{"formula": "TaWRu₄Ir₂", "sg": "C2/m, No. 12", "xc": "HSE06 hybrid DFT", "volume [Å³ per atom]": 14}
{"formula": "VTe₂", "sg": "R3m, No. 160", "case": "P = 1.5 GPa", "xc": "LDA (VWN)", "avg. Fermi velocity vF [10⁵ m/s]": 2.120}
{"formula": "C₁₄H₆Ag₂N₂NiO₁₀", "sg": "P1̄, No. 2", "xc": "r²SCAN+rVV10", "overall nucleus-to-nucleus thickness of the 2D sheet [Å]": 11.79, "interlayer distance in the bulk crystal [Å]": 8.28, "closest interlayer contact distance [Å]": 1.92}
{"formula": "ScHf₂P₃", "sg": "Pnma, No. 62", "xc": "r2SCAN meta-GGA", "orbital-resolved DOS at EF for Sc 3d (eV⁻¹ per Sc atom)": 0.49, "orbital-resolved DOS at EF for Hf 5d (eV⁻¹ per Hf atom)": 0.60, "orbital-resolved DOS at EF for P 3p (eV⁻¹ per P atom)": 0.11}
{"formula": "MgZrPt₆", "sg": "P4/mmm, No. 123", "xc": "r2SCAN meta-GGA", "mean Bader charge on magnesium atoms [e]": 1.65, "mean Bader charge on zirconium atoms [e]": 1.95, "mean Bader charge on platinum atoms [e]": -0.60}
{"formula": "C₁₀H₈ClCuN₂S", "sg": "P1̄, No. 2", "xc": "r²SCAN+rVV10", "11 component of the elastic stiffness tensor in Voigt notation [GPa]": 29.8, "12 component of the elastic stiffness tensor in Voigt notation [GPa]": 11.1, "13 component of the elastic stiffness tensor in Voigt notation [GPa]": 9.4, "22 component of the elastic stiffness tensor in Voigt notation [GPa]": 22.3, "23 component of the elastic stiffness tensor in Voigt notation [GPa]": 9.3, "33 component of the elastic stiffness tensor in Voigt notation [GPa]": 35.2}
{"formula": "Ba₂Al₂O₅", "sg": "Imma, No. 74", "case": "interstitial oxygen", "xc": "HSE06 hybrid DFT", "remark": "further charges may be stable; The perfect crystal gains by a distortion that a defect or a carrier set off in another calculation, so it is probably unstable at 0 K, and these numbers are for the undistorted form", "trap level Et − Ev (-1/-2) [eV]": 1.13, "trap depth Ec − Et (-1/-2) [eV]": 3.03}
{"formula": "Li₂EuGeS₄", "sg": "I4̄2m, No. 121", "xc": "r²SCAN shifted to the HSE06 gap", "static refractive index n(0)": 2.18, "electronic dielectric constant": 4.74, "refractive index n (λ = 589 nm)": 2.32, "birefringence in the long-wavelength limit": 0.030, "birefringence at a wavelength of 589 nm": 0.045, "photon energy hν at the 1 per micron onset of direct absorption [eV]": 2.23}
{"formula": "Ti2NbV2B6", "sg": "Cmmm", "xc": "r2SCAN meta-GGA", "Im ε_inter at ħω = 3 eV": 18, "Im ε_inter at ħω = 5 eV": 10}
{"formula": "monoclinic GaAlO₃", "sg": "C2/m, No. 12", "case": "oxygen vacancy defect, most favourable growth environment for this defect, position 4i, (x, y, z) = (0.5, 0, 0.24)", "xc": "r²SCAN with HSE06 band edges", "remark": "further charges may be stable", "formation energy in the +2 charge state with the Fermi level at the valence band maximum [eV]": -2.78, "formation energy in the +1 charge state with the Fermi level at the valence band maximum [eV]": -0.77, "formation energy in the 0 charge state with the Fermi level at the valence band maximum [eV]": 0.99}
{"formula": "Mg4HgS5", "sg": "R3m", "case": "interstitial Mg, in the growth that favours it most", "xc": "r²SCAN with HSE06 band edges", "formation energy in the +2 charge state with the Fermi level at the valence band maximum [eV]": -0.45, "formation energy in the 0 charge state with the Fermi level at the valence band maximum [eV]": 3.36}
{"formula": "K₄AuHCl₂", "sg": "P2/m, No. 10", "xc": "HSE06 hybrid DFT", "remark": "without LO-TO splitting", "highest Γ-point phonon frequency [cm⁻¹]": 427}